According to r²SCAN, AuPtAg10 [Fmmm, No. 69] (under biaxial strain of +3% in the (100) plane) has a maximum distance from Au to its first-shell neighbors of 2.986 Å and a strain perpendicular to the (100) plane of -2.417 %.
According to r2SCAN+rVV10, ZnBeTe2 [I-42d] (at 600 K) has a third-order anharmonic force in classically sampled thermal configurations as a percent of the harmonic force of 26, a four-phonon share of heat-carrying phonon scattering in per cent of 18 and a percentage contribution of tunneling to thermal conductivity of 2.
At the r2SCAN with spin–orbit coupling level, hole-type charge carriers in tantala [Cm, No. 8] shows a S at carrier concentration 1e+18 cm⁻³ and T = 600 K of 797 uV/K, a S at carrier concentration 1e+19 cm⁻³ and T = 600 K of 599 uV/K, a S at carrier concentration 1e+20 cm⁻³ and T = 600 K of 402 uV/K and a S at carrier concentration 1e+21 cm⁻³ and T = 600 K of 209 uV/K.
At the r2SCAN+rVV10 level, Bi2Co [C2/m, No. 12] shows a D(E_F) of 0.56 per eV per atom.
According to HSE06 with spin–orbit coupling, hole-type charge carriers in SnY2F8 [C2/m, No. 12] has a S at carrier concentration 1e+18 cm⁻³ and T = 900 K of 753 uV/K, a S at carrier concentration 1e+19 cm⁻³ and T = 900 K of 555 uV/K, a S at carrier concentration 1e+20 cm⁻³ and T = 900 K of 356 uV/K and a S at carrier concentration 1e+21 cm⁻³ and T = 900 K of 159 uV/K.
At the HSE06 with spin–orbit coupling level, holes in Na2CaP2O7 [P-1] (remark: The holes are so heavy that they may hop rather than move in bands, which the calculation assumes) shows a S at carrier concentration 1e+18 cm⁻³ and T = 600 K of 861 uV/K, a S at carrier concentration 1e+19 cm⁻³ and T = 600 K of 663 uV/K, a S at carrier concentration 1e+20 cm⁻³ and T = 600 K of 464 uV/K and a S at carrier concentration 1e+21 cm⁻³ and T = 600 K of 264 uV/K.
At the r2SCAN+U level, SrMn(CO3)2 [R-3c] shows a cell volume per atom of 12.2 Å³/atom.
At the r2SCAN+U+rVV10 level, Ni(H2PO4)2·2H2O [P21/c, No. 14] shows a magnetic moment of 0.00 μ_B/atom.
At the r²SCAN level, AlGa3Zn2 [P21/m, No. 11] shows a Zn 3d projected DOS at the Fermi level (states/eV per Zn atom) of 0.009, a Ga 4s projected DOS at the Fermi level (states/eV per Ga atom) of 0.059, a Ga 4p projected DOS at the Fermi level (states/eV per Ga atom) of 0.23 and an Al 3p projected DOS at the Fermi level (states/eV per Al atom) of 0.17.
According to r²SCAN, the C49-TiSi2–silicon(111) interface, with segregated Ir has an interface energy per unit area of 0.84 J/m^2.
According to r2SCAN+rVV10, Sn2NaSbCl8 [P2/m, No. 10] has an antimony electric field gradient (V_zz) of 3.50 ×10²¹ V/m², an EFG asymmetry (Sb) of 0.74, an absolute value of eQV_zz/h at the antimony nucleus of 45.9 MHz and a maximum antimony nuclear quadrupole resonance (NQR) frequency of 12.7 MHz.
At the r2SCAN+rVV10 level, ReTeSCl4 [I-4, No. 82] shows a ΔE_hull of 0.0 meV atom⁻¹, a cohesion energy of 3.50 eV/atom, a mass density of 4.24 g/cm^3 and a DFT+SOC formation energy of -0.792 eV/atom.
According to r²SCAN, the (20-1) surface of Dy2CoGe2 [C2/m] (ending in Dy over DyGe) has an electron work function of 2.84 eV.
At the r²SCAN level, Rh2GaBa5O11 [Pnma, No. 62] shows an average Ba Bader charge of 1.59 e, an average Ga Bader charge of 1.85 e, an average Rh Bader charge of 1.65 e and an average O Bader charge of -1.19 e.
According to r²SCAN, CuCoZr2Ge2 [P3m1, No. 156] has a formation energy from the elements of -0.65 eV/atom.
At the r2SCAN with spin–orbit coupling level, hole-type charge carriers in zinc oxysulfate [P21/m, No. 11] shows a S at carrier concentration 1e+18 cm⁻³ and T = 900 K of 742 uV/K, a S at carrier concentration 1e+19 cm⁻³ and T = 900 K of 544 uV/K, a S at carrier concentration 1e+20 cm⁻³ and T = 900 K of 346 uV/K and a S at carrier concentration 1e+21 cm⁻³ and T = 900 K of 154 uV/K.
At the r²SCAN level, Fe3Ni12Rh [P4/mmm] shows an average Fe Bader charge of 0.52 e, an average Ni Bader charge of -0.10 e and an average Rh Bader charge of -0.32 e.
At the MS2 level, tetragonal AuCsI3 perovskite [I4/mmm, No. 139] shows a formation energy from the elements of -0.75 eV/atom.
According to HSE, LaZn3As3 [P63/mmc] has a theoretical E_g (direct) of 1.24 eV and a theoretical E_gap with SO coupling of 0.48 eV.
According to r²SCAN, Tl2HAsO4 [P1] has a cell volume per atom of 17.7 Å³/atom.
At the GGA-PBEsol level, AlZnCo4Ti2 [P4/mmm, No. 123] shows a DOS near E_F (about ±0.2 eV) of 0.595 states/eV per atom.
At the r2SCAN+U level, monoclinic calcium ferrate(IV) shows an elastic shear modulus of 88.4 GPa, a Young's modulus of 226 GPa, a lateral contraction ratio ν of 0.28, a mass density of 4.46 g/cm^3, an incompressibility K of 172 GPa and an elastic anisotropy index Aᵁ of 0.05.
At the r²SCAN level, Y6C2Te3Se [C2/m, No. 12] shows a Fermi-level density of states g(E_F) in the presence of SOC of 0.40 per eV per atom.
According to HSE, C11H8N3NiS4 [P-1, No. 2] has a theoretical bandgap of 1.07 eV.